Computed values

r2SCAN+rVV10 gives the barium palladium phosphide Ba8Pd3P in R-3m, No. 166 an exfoliation energy of 34.7 meV/Å², an exfoliation energy of 213 meV/atom, an exfoliation energy from a better stacking of 35.1 meV/Å², a layer states at Fermi level of 1.06 per eV per atom and a layer work function of 2.48 eV. r2SCAN+rVV10 predicts that GeS in Imm2, No. 44 has an exfoliation energy of 14.8 meV/Å², an exfoliation energy of 59 meV/atom, an exfoliation energy from a better stacking of 27.0 meV/Å², a layer ionisation energy of 5.33 eV and a layer electron affinity of 3.35 eV. r2SCAN+rVV10 gives the palladium platinum telluride PdPt3Te8 in C2/m, No. 12 an exfoliation energy of 29.9 meV/Å², an exfoliation energy of 142 meV/atom and a layer ionisation energy of 4.86 eV. r2SCAN+rVV10 predicts that Sb2AsSe in Cm has an exfoliation energy of 41.5 meV/Å², an exfoliation energy of 181 meV/atom, a layer states at Fermi level of 0.41 per eV per atom, a layer step in vacuum level of 0.14 eV and a layer thickness between outermost nuclei of 2.74 Å. r2SCAN+rVV10 predicts that Mn2RhTe6 in P-31m has an exfoliation energy of 24.5 meV/Å², an exfoliation energy of 110 meV/atom, an exfoliation energy without relaxing the layer of 32.7 meV/Å², a layer states at Fermi level of 0.19 per eV per atom and a layer work function of 4.98 eV. r2SCAN+rVV10 gives Cu2Te2Se5 in C2/m an exfoliation energy of 21.9 meV/Å², an exfoliation energy of 63 meV/atom, an exfoliation energy from a better stacking of 23.9 meV/Å², a layer states at Fermi level of 0.09 per eV per atom and a layer band overlap of 0.04 eV. r2SCAN+rVV10 predicts that Cl2HfO6P2 in P-3m1, No. 164 (remark: The exfoliation energy lies outside the usual range, so it may be wrong) has an exfoliation energy of 4.1 meV/Å², an exfoliation energy of 10 meV/atom, an exfoliation energy without relaxing the layer of 5.5 meV/Å² and a layer ionisation energy of 7.91 eV. r2SCAN+rVV10 predicts that I7Nb3Se in P3m1, No. 156 has an exfoliation energy of 18.9 meV/Å², an exfoliation energy of 87 meV/atom, a layer step in vacuum level of 0.87 eV, a layer thickness between outermost nuclei of 3.72 Å and a layer strain when freed of 0.0 %.